With r2SCAN with spin–orbit coupling, we obtain for electrons in NaLaMgWO$_6$ (C2/m) a Seebeck coefficient α for a doping density of 1e+18/cm³ at 900 K of -724 μV/K, a Seebeck coefficient α for a doping density of 1e+19/cm³ at 900 K of -526 μV/K, a Seebeck coefficient α for a doping density of 1e+20/cm³ at 900 K of -329 μV/K and a Seebeck coefficient α for a doping density of 1e+21/cm³ at 900 K of -145 μV/K. With HSE06 with spin–orbit coupling, we obtain for holes in strontium pyroniobate (C2/m) a Seebeck coefficient α for a doping density of 1e+18/cm³ at 900 K of 808 μV/K, a Seebeck coefficient α for a doping density of 1e+19/cm³ at 900 K of 609 μV/K, a Seebeck coefficient α for a doping density of 1e+20/cm³ at 900 K of 412 μV/K and a Seebeck coefficient α for a doping density of 1e+21/cm³ at 900 K of 224 μV/K. With r2SCAN with spin–orbit coupling, we obtain for electrons in Bi$_4$GeTe$_7$ (P$\bar{3}$m1) (remark: The undoped crystal's own electrons and holes change the coefficient by 10 μV/K or more up to 10¹⁹ per cm³ at 300 K, up to 10¹⁹ at 600 K and up to 10²⁰ at 900 K, and the second set's often at heavier doping and lower temperature too. Those values, of which some even have their sign reversed, hang on the gap, and on giving electrons and holes the same relaxation time. r2SCAN can close a real gap. HSE06 gives these bands a gap of 0.01 eV) a Seebeck coefficient α for a doping density of 1e+20/cm³ at 900 K of -106 μV/K. Calculations on holes in lanthanum dititanate (Cmc2$_1$) with r2SCAN with spin–orbit coupling yield a Seebeck coefficient α for a doping density of 1e+18/cm³ at 900 K of 831 μV/K, a Seebeck coefficient α for a doping density of 1e+19/cm³ at 900 K of 632 μV/K, a Seebeck coefficient α for a doping density of 1e+20/cm³ at 900 K of 434 μV/K and a Seebeck coefficient α for a doping density of 1e+21/cm³ at 900 K of 239 μV/K. With r2SCAN with spin–orbit coupling, we obtain for holes in gallium fluoride (Cmcm) (remark: The holes are so heavy that they may hop rather than move in bands, which the calculation assumes) a Seebeck coefficient α for a doping density of 1e+18/cm³ at 900 K of 894 μV/K, a Seebeck coefficient α for a doping density of 1e+19/cm³ at 900 K of 696 μV/K, a Seebeck coefficient α for a doping density of 1e+20/cm³ at 900 K of 498 μV/K and a Seebeck coefficient α for a doping density of 1e+21/cm³ at 900 K of 302 μV/K. With r2SCAN with spin–orbit coupling, we obtain for holes in bismuth orthoborate (P2$_1$/c) a Seebeck coefficient α for a doping density of 1e+18/cm³ at 900 K of 690 μV/K, a Seebeck coefficient α for a doping density of 1e+19/cm³ at 900 K of 492 μV/K, a Seebeck coefficient α for a doping density of 1e+20/cm³ at 900 K of 298 μV/K and a Seebeck coefficient α for a doping density of 1e+21/cm³ at 900 K of 132 μV/K. With r2SCAN with spin–orbit coupling, we obtain for electrons in zinc indium tantalum nitride (Zn$_2$InTaN$_4$) (Pmn2$_1$) a Seebeck coefficient α for a doping density of 1e+18/cm³ at 900 K of -560 μV/K, a Seebeck coefficient α for a doping density of 1e+19/cm³ at 900 K of -363 μV/K and a Seebeck coefficient α for a doping density of 1e+20/cm³ at 900 K of -177 μV/K. With HSE06 with spin–orbit coupling, we obtain for holes in LiY(CN$_2$)$_2$ (Pbcn) a Seebeck coefficient α for a doping density of 1e+18/cm³ at 900 K of 786 μV/K, a Seebeck coefficient α for a doping density of 1e+19/cm³ at 900 K of 588 μV/K, a Seebeck coefficient α for a doping density of 1e+20/cm³ at 900 K of 391 μV/K and a Seebeck coefficient α for a doping density of 1e+21/cm³ at 900 K of 203 μV/K. Calculations on electrons in rubidium aluminate (Fd$\bar{3}$m) with r2SCAN with spin–orbit coupling yield a Seebeck coefficient α for a doping density of 1e+18/cm³ at 900 K of -518 μV/K, a Seebeck coefficient α for a doping density of 1e+19/cm³ at 900 K of -321 μV/K and a Seebeck coefficient α for a doping density of 1e+20/cm³ at 900 K of -142 μV/K. Calculations on holes in lithium antimonide (Li$_2$Sb) (P$\bar{6}$2c) with r2SCAN with spin–orbit coupling (remark: The undoped crystal's own electrons and holes change the coefficient by 10 μV/K or more up to 10²¹ per cm³ at 300 K, up to 10²¹ at 600 K and up to 10²¹ at 900 K, and the second set's often at heavier doping and lower temperature too. Those values, of which some even have their sign reversed, hang on the overlap, and on giving electrons and holes the same relaxation time. r2SCAN can close a real gap. HSE06 gives these bands no gap) yield a Seebeck coefficient α for a doping density of 1e+18/cm³ at 900 K of -11 μV/K, a Seebeck coefficient α for a doping density of 1e+19/cm³ at 900 K of -11 μV/K, a Seebeck coefficient α for a doping density of 1e+20/cm³ at 900 K of -10 μV/K and a Seebeck coefficient α for a doping density of 1e+21/cm³ at 900 K of -2 μV/K. Calculations on electrons in ordered CuTe$_{0.5}$Se$_{1.5}$ (Cc) with HSE06 with spin–orbit coupling yield a Seebeck coefficient α for a doping density of 1e+18/cm³ at 900 K of -510 μV/K, a Seebeck coefficient α for a doping density of 1e+19/cm³ at 900 K of -446 μV/K, a Seebeck coefficient α for a doping density of 1e+20/cm³ at 900 K of -262 μV/K and a Seebeck coefficient α for a doping density of 1e+21/cm³ at 900 K of -119 μV/K. Calculations on electrons in CuP$_4$N$_7$ (Pmn2$_1$) with HSE06 with spin–orbit coupling yield a Seebeck coefficient α for a doping density of 1e+18/cm³ at 900 K of -789 μV/K, a Seebeck coefficient α for a doping density of 1e+19/cm³ at 900 K of -590 μV/K, a Seebeck coefficient α for a doping density of 1e+20/cm³ at 900 K of -392 μV/K and a Seebeck coefficient α for a doping density of 1e+21/cm³ at 900 K of -193 μV/K. Calculations on n-type carriers in ZnLi2GeS4 (Pc, No. 7) with HSE06 with spin–orbit coupling yield a Seebeck coefficient α for a doping density of 1e+18/cm³ at 900 K of -738 μV/K, a Seebeck coefficient α for a doping density of 1e+19/cm³ at 900 K of -540 μV/K, a Seebeck coefficient α for a doping density of 1e+20/cm³ at 900 K of -342 μV/K and a Seebeck coefficient α for a doping density of 1e+21/cm³ at 900 K of -145 μV/K. Calculations on electrons in barium strontium gallium arsenide (Ba$_2$SrGa$_2$As$_4$) (C2/m) with HSE06 with spin–orbit coupling yield a Seebeck coefficient α for a doping density of 1e+18/cm³ at 900 K of -144 μV/K, a Seebeck coefficient α for a doping density of 1e+19/cm³ at 900 K of -261 μV/K, a Seebeck coefficient α for a doping density of 1e+20/cm³ at 900 K of -211 μV/K and a Seebeck coefficient α for a doping density of 1e+21/cm³ at 900 K of -35 μV/K. With HSE06 with spin–orbit coupling, we obtain for electrons in AgZnAsS$_3$ (Cc) a Seebeck coefficient α for a doping density of 1e+18/cm³ at 900 K of -746 μV/K, a Seebeck coefficient α for a doping density of 1e+19/cm³ at 900 K of -547 μV/K, a Seebeck coefficient α for a doping density of 1e+20/cm³ at 900 K of -351 μV/K and a Seebeck coefficient α for a doping density of 1e+21/cm³ at 900 K of -166 μV/K. Calculations on holes in Cu2InBS4 (I-4) with HSE06 with spin–orbit coupling yield a Seebeck coefficient α for a doping density of 1e+18/cm³ at 900 K of 820 μV/K, a Seebeck coefficient α for a doping density of 1e+19/cm³ at 900 K of 622 μV/K, a Seebeck coefficient α for a doping density of 1e+20/cm³ at 900 K of 424 μV/K and a Seebeck coefficient α for a doping density of 1e+21/cm³ at 900 K of 226 μV/K.